We ran r2SCAN+rVV10 on glassy SiB2N3H4 (2.261 g/cm3) (remark: a learned potential made the glass) and found that its Young's modulus is 146 GPa, its mean bond length is 1.600 Å, its formation energy is -0.552 eV/atom and its pressure is 9.2 GPa.
We ran r2SCAN+rVV10 on Se3SnTeW (P3m1) and found that its density of states within about 0.4 eV of the Fermi level is 0.288 states/eV per atom.
When NbW (Fd-3m) is calculated with r2SCAN, the density is 13.70 g/cm³, the mean distance to the nearest neighbour is 2.793 Å, the lattice constant a is 6.450 Å and the mean distance from the Nb site to its 8 nearest neighbours is 2.793 Å.
When CCl4CuGaO (P-1) is calculated with r2SCAN+rVV10, the elastic constant (C11) is 42.4 GPa, the elastic constant (C12) is 5.2 GPa, the elastic constant (C13) is 3.9 GPa, the elastic constant (C22) is 21.8 GPa, the elastic constant (C23) is 7.1 GPa and the elastic constant (C33) is 22.6 GPa.
When the (100) surface of CoPd3Ni4 (I4/mmm) (3.7 Å film) is calculated with HSE06 (remark: doubtful: the cells may be in different spin or electronic states, so their differences needn't come from the stated change), the work function is 4.7 eV.
When CoN3Sr3 (P63/m) is calculated with r2SCAN, the bulk over shear modulus is 1.69, the longitudinal sound speed is 4.94 km/s, the transverse sound speed is 2.84 km/s, the mean sound speed is 3.15 km/s, the Debye temperature is 353 K and the minimum lattice thermal conductivity is 0.83 W/(m K).
When MnNi3Ga2 (P-3m1) is calculated with PBEsol, the magnetic moment is 0.6 μB/atom.
We ran r2SCAN on MoO6Sr3 (P21/c) (element: O) and found that its energy of a vacancy of O in a face is 4.21 eV.